First-principles data

[DFT (r2SCAN)] Be₅Mg₇O₂₄Si₆ (P1): net magnetisation per formula unit = 0.00 μ_B
[DFT (r2SCAN)] Mn₄NbNi₁₅ (P4/mmm): net magnetic moment = 21.96 μB/formula unit
[hybrid DFT (HSE06)] CuMg4V2O10 (C2): magnetic moment = 0.00 μB/formula unit
[DFT (r2SCAN)] orthorhombic Ag₃Sn: magnetic moment = 0.00 μB per formula unit
[r2SCAN+U] Cu₃O₁₈Se₆Tl₂ (P1̄): M_tot = 0.00 μB per formula unit
[r2SCAN+rVV10] HSTl (P2₁/m): total spin moment per formula unit = 0.00 μB
[DFT (r2SCAN)] Al₂CoMn₂Ni₂Pt (P4̄m2): net magnetisation per formula unit = 10.26 μ_B
[DFT (r2SCAN)] IrCo5 (P-62m): net magnetisation per formula unit = 9.70 μ_B
[EV93] iron metagermanate clinopyroxene (C2/c) (remark: other calculations of this phase find no net moment): magnetic moment per formula unit = 4.00 μB
[r2SCAN+U] Cl₅MnW (P6̄): net moment = 8.00 μB/formula unit
[r2SCAN+rVV10] C24H16HgMn2N4S6Sb2 (P-1): net magnetisation per formula unit = 0.00 μ_B
[WC] CoFeBi2O8 (Cmmm) (remark: doubtful: the result may owe much to the strain of another method's geometry; another spin order may be lower): M_tot = 4.61 μB per formula unit
[vdW-DF-cx] ZnPtO3 (R3c): total spin moment = 0.00 μB/formula unit
[DFT (r2SCAN)] Bi₃O₇Os (P2₁): magnetic moment = 0.00 μB/formula unit
[DFT (r2SCAN)] TiZr₂ (P6̄2m): magnetic moment = 0.00 μB/formula unit
[DFT (r2SCAN)] Sc2TiB4S (P-6m2): net magnetic moment = 0.00 μB/formula unit